Calculated properties

At the PBE0 level, F on O's site next to interstitial O in hexagonal La2O3 in P-3m1 (remark: F_O–O_i(-1) has rearranged away from the named sites; the host may rearrange around F_O–O_i(-3)) shows a transition level above valence band (-1/-3) of 5.48 eV.
According to r2SCAN+rVV10, chalcopyrite BeSiAs2 in I-42d has a lattice thermal conductivity along a at 300 K by the Boltzmann equation in r2SCAN of 126.35 W/(m K), a lattice thermal conductivity along b at 300 K by the Boltzmann equation in r2SCAN of 126.35 W/(m K), a lattice thermal conductivity along c at 300 K by the Boltzmann equation in r2SCAN of 128.89 W/(m K), a free path beyond which half of the heat is carried at 300 K by the Boltzmann equation in r2SCAN of 393.8 nm, a mean lattice thermal conductivity with one isotope of each element at 300 K by the Boltzmann equation in r2SCAN of 128.39 W/(m K) and a share of the heat-carrying phonons' scattering that is by four-phonon collisions at 300 K by the Boltzmann equation in r2SCAN of 14.1 %.
At the HSE level, Rb2Mg3GeP4 in C222 shows a calculated band gap of 1.6 eV.
According to r2SCAN+rVV10 with HSE06 band edges, cubic NaCl(100) deposited on orthorhombic Sb₂Se₃(100) has a valence offset (film less substrate) of -2.22 eV and a conduction offset (film less substrate) of 3.13 eV.
At the r²SCAN level, MoNi₅ in P6̄2m shows a plasma frequency of 3.16 eV, a rms Fermi velocity of 1.97 ×10⁵ m/s, a resistivity times mean free path of 10.6 ×10⁻¹⁶ Ω m², a lowest plasma frequency of 3.06 eV, a highest plasma frequency of 3.35 eV and a resistivity times mean free path along best axis of 9.96 ×10⁻¹⁶ Ω m².
According to r²SCAN, CaCTeO5 in Pbca (at 600 K) has a lattice thermal conductivity within one 100 nm grain (a) of 0.97 W/(m K), a lattice thermal conductivity within one 100 nm grain (b) of 1.2 W/(m K) and a lattice thermal conductivity within one 100 nm grain (c) of 0.97 W/(m K).
At the r2SCAN+rVV10 level, Sr2Pd3Bi4 in I4/mmm shows a states at the Fermi level of 0.40 per eV per atom.
According to r²SCAN, Sr₂ThF₈ in I4/mmm has an electron effective mass of 15.00 electron masses.
At the r2SCAN+rVV10 with HSE06 band edges level, a vacant H site in C₁₀H₈CdN₆S₂ in Cmce (site 16g at 0.11 0.2 0.06, in equilibrium with the phases into which the crystal would decompose) shows a formation energy with Fermi level at valence band top (charge +1) of 0.20 eV, a formation energy with Fermi level at valence band top (charge 0) of 2.34 eV and a formation energy with Fermi level at valence band top (charge -1) of 3.49 eV.
According to r²SCAN, Co2Pd6Cu in P-6m2 has a colour CIELAB (L*) of 84, a colour CIELAB (a*) of 0.00, a colour CIELAB (b*) of 2 and a colour CIELAB (C*) of 2.
At the r²SCAN level, Ti₁₁Se₄ in C2/m shows an elastic constant (C11) of 204 GPa, an elastic constant (C12) of 85.4 GPa, an elastic constant (C13) of 68.9 GPa, an elastic constant (C22) of 198 GPa, an elastic constant (C23) of 90.9 GPa and an elastic constant (C33) of 213 GPa.
According to r²SCAN, RbAcMo₂O₈ in P4/nnc has an electrons per atom (filled shells, Mo 4d) of 3.4, a band centre from the valence band top (filled shells, Mo 4d) of -3.46 eV, an electrons per atom (filled shells, O 2p) of 4.8 and a band centre from the valence band top (filled shells, O 2p) of -1.77 eV.
At the PET-OMAD-S (machine-learned potential) level, Pb₃SeTe₂ in P3̄m1 shows a bulk modulus of 43 GPa.
At the r²SCAN level, monoclinic Cu2GeS3 in Cc shows an electron Frohlich coupling of 0.104, an electron polaron binding of 3.9 meV, an electron polaron mass of 0.14 m_e, a hole Frohlich coupling of 0.233, a hole polaron binding of 8.8 meV and a mean longitudinal polar phonon of 37 meV.
According to r²SCAN, FeNi₃Ir₂ in P1̄ has a sizes of spin moments (with spin-orbit coupling, Fe) of 3.11 μB.
At the r²SCAN level, samarium phosphate (SmPO₄) in P6₄22 shows a hole mass (in the ab plane) of 4.9 m_e and a hole mass (along c) of 2.6 m_e.
At the MS2 level, LaPt₂Al₂ in P4/mmm shows a formation energy of -1.0 eV per atom.
According to r²SCAN, YSc₂Mg in P4/mmm has a colour CIELAB (L*) of 80, a colour CIELAB (a*) of -1, a colour CIELAB (b*) of 3 and a colour CIELAB (C*) of 3.
At the r²SCAN level, barium digermanate (BaGe₂O₅) in Cmce shows a vibrational free energy (50 K) of 70 meV/atom, a vibrational free energy (100 K) of 68 meV/atom, a vibrational free energy (200 K) of 60 meV/atom, a vibrational free energy (298 K) of 44 meV/atom, a vibrational free energy (600 K) of -40 meV/atom and a vibrational free energy (1000 K) of -207 meV/atom.
At the r2SCAN+rVV10 level, SrCa2CdBr8 in P2/m shows an electron effective mass of 0.58 electron masses.
According to r2SCAN+rVV10, Na₂LiLaI₆ in R3 has a calculated least direct gap of 3.56 eV and a calculated band gap with spin-orbit coupling of 3.18 eV.
At the r²SCAN level, ω-Nb in P6/mmm shows a width of hyperbolic range of 0.00 eV and a mean interband ε2 from 800 to 2500 nm of 52.
According to rSCAN, SrB2S4 in I4/m (remark: doubtful: it includes the strain energy of another functional's geometry) has an energy relative to the R-3 structure of 53.89 meV/atom.
According to r²SCAN, Hf₂NbZn in P4/mmm has a states at the Fermi level of 0.63 per eV per atom.
At the GGA-PBEsol level, CdCoOS(101) in P4/nmm (10.2 Å film) shows a mean distance to the nearest neighbour of 2.135 Å, a distance between the film's outermost nuclei of 9.433 Å and a shortest distance between two atoms of 1.865 Å.
According to HSE, HfRuNiAl in F4̄3m has a lowest optical phonon at the zone centre (negative if imaginary) of 183.0 cm⁻¹.
At the HISS level, Mo4ZrSTe9 in Cm shows a density of states within about 0.4 eV of the Fermi level of 0.175 states/eV per atom.
At the PBEsol+DMFT at 600 K with a fixed double counting level, La₂FeNiSi₂ in Pccm (double counting: fixed, kelvin: 600) shows a magnetic ions' share of the states at the poorer edge of the gap by DMFT, taken as 0 if there is no gap or a wide band sets it of 0.00 %.
According to r²SCAN, Sr₂Cu₂Ag in Immm has a width of hyperbolic range of 0.00 eV and a mean interband ε2 from 800 to 2500 nm of 39.
According to r2SCAN + SOC, NaNdSe₂ in R3̄m has a undoped carriers of each sign (900 K) of 7.5e+14 per cm³.
According to r²SCAN, Zn3Se2O in Cmc21 has a mean distance from Se to its 4 nearest neighbours of 2.455 Å.
According to r²SCAN, chalcopyrite silver indium selenide has a magnetic moment of 0.0 μB per atom.